Computed values

At the r2SCAN meta-GGA level, Y3Ni4In4 [Immm] shows an unscreened Drude plasma frequency ħω_p of 3.61 eV, a lowest unscreened intraband plasma energy over electric-field directions of 2.78 eV, a lowest plasmon frequency of 12.98 eV, a plasmonic figure of merit −ε′/ε″ at 633 nm of 0.13, a fraction of incident sunlight absorbed by an opaque specimen of 39 % and a luminous transmittance of a 10 nm thick film of 25 %.

At the r2SCAN with hybrid band edges level, the a-Si0.6La0.4O1.8/single-layer MoS2 insulator-semiconductor interface (remark: a learned potential made the glass; this method failed its lab check) shows a conduction band offset (Si0.6La0.4O1.8 relative to MoS2) of 3.335 eV and a valence band offset (hole barrier) of 1.93 eV.

At the r2SCAN shifted to the HSE06 gap level, LaInOSe2 [Aem2] shows a theoretical onset–gap separation (E_onset − E_gap) of 0.25 eV, a photon energy at which the direct absorption coefficient reaches 10 μm⁻¹ of 3.27 eV, a direct optical absorption coefficient α at λ = 589 nm of 1.1 per μm and a maximum theoretical PV efficiency for a 0.5-micrometer-thick absorber (direct absorption only) of 18.3 %.

At the DFT (PBEsol) level, Ni_{W}[0] in orthorhombic WMoRuNi [Pmmm] (32-atom supercell, elemental reference states) shows a ΔEf of 0.47 eV.

At the r2SCAN+rVV10 shifted to the HSE06 gap level, orthorhombic NpI3Br [Cmcm] shows a theoretical onset–gap separation (E_onset − E_gap) of 0.21 eV, a photon energy at which the direct absorption coefficient reaches 10 μm⁻¹ of 2.47 eV, a direct optical absorption coefficient α at λ = 589 nm of 1.8 per μm and a maximum theoretical PV efficiency for a 0.5-micrometer-thick absorber (direct absorption only) of 18.9 %.

At the r2SCAN+rVV10 level, orthorhombic Fr4I3Cl [Cmmm] shows a mean net atomic charge of Fr from Bader analysis of 0.83 e, a mean net atomic charge of I from Bader analysis of -0.81 e and a mean net atomic charge of Cl from Bader analysis of -0.88 e.

According to r2SCAN meta-GGA, rhombohedral CsBiF6 (caesium hexafluorobismuthate) [R-3] has an E above hull of 0.0 meV atom⁻¹, a cohesive energy Ec of 3.44 eV/atom, a mass density of 5.06 g cm⁻³ and a formation energy with SOC of -2.348 eV/atom.

According to r2SCAN meta-GGA, orthorhombic SrZn(AsO4)(OH) [P212121] has a magnitude of CQ(Zn) of 28.9 MHz, a max. NQR freq. (Zn) of 8.53 MHz, a Vzz at the H nucleus of 3.59 ×10²¹ V/m², an EFG asymmetry parameter η at the H site of 0.03, a magnitude of CQ(H) of 0.248 MHz and a max. NQR freq. (H) of 0.188 MHz.

According to r2SCAN meta-GGA, tetragonal CaRuPdSi2 [I-4m2] has an absorptive part of the interband relative permittivity at 0.5 eV of 24, an absorptive part of the interband relative permittivity at 0.75 eV of 38, an absorptive part of the interband relative permittivity at 1 eV of 22, an absorptive part of the interband relative permittivity at 1.25 eV of 20, an absorptive part of the interband relative permittivity at 1.5 eV of 24 and an absorptive part of the interband relative permittivity at 2 eV of 16.

At the r2SCAN+rVV10 shifted to the HSE06 gap level, rhombohedral Mg4TeSe3 [R3m] shows a theoretical onset–gap separation (E_onset − E_gap) of 0.95 eV, a photon energy at which the direct absorption coefficient reaches 10 μm⁻¹ of 4.56 eV, a direct optical absorption coefficient α at λ = 589 nm of 0.00 per μm and a maximum theoretical PV efficiency for a 0.5-micrometer-thick absorber (direct absorption only) of 4.1 %.

At the r2SCAN meta-GGA level, tetragonal Ru2Ir9Co [P4/mmm] (-2.4% isotropic strain within the (001) plane) shows a theoretical VBM–CBM gap of 0.00 eV.

At the HSE06 hybrid DFT level, triclinic TlMoHCl6 [P1] shows a largest magnitude of the magnetisation integrated over one Mo-centred atomic sphere of 1.35 Bohr magnetons.